Computed values

## La2Zn5Si (Cmcm)
r2SCAN results
ratio of absorption cross-section to particle volume for a small sphere suspended in water at wavelengths of 400 to 700 nm: 14 μm²/μm³
ratio of absorption cross-section to particle volume for a small sphere suspended in water at wavelengths of 700 to 1350 nm: 5.4 μm²/μm³

## BaMg9Rh2 (I41/amd)
r2SCAN results
ratio of absorption cross-section to particle volume for a small sphere suspended in water at wavelengths of 400 to 700 nm: 22 μm²/μm³
ratio of absorption cross-section to particle volume for a small sphere suspended in water at wavelengths of 700 to 1350 nm: 4.6 μm²/μm³

## VRu2Rh8 (C2/m)
r2SCAN results
ratio of absorption cross-section to particle volume for a small sphere suspended in water at wavelengths of 400 to 700 nm: 5.7 μm²/μm³
ratio of absorption cross-section to particle volume for a small sphere suspended in water at wavelengths of 700 to 1350 nm: 1.6 μm²/μm³

## Mg14ZnSb (Amm2)
r2SCAN results
ratio of absorption cross-section to particle volume for a small sphere suspended in water at wavelengths of 400 to 700 nm: 6.3 μm²/μm³
ratio of absorption cross-section to particle volume for a small sphere suspended in water at wavelengths of 700 to 1350 nm: 1.5 μm²/μm³